When Pb4Se3Te in R3m is calculated with HSE06, the volume of the unit cell (hexagonal axes, 24 atoms) is 969.5 Å³ and the volume per atom is 40.40 Å³.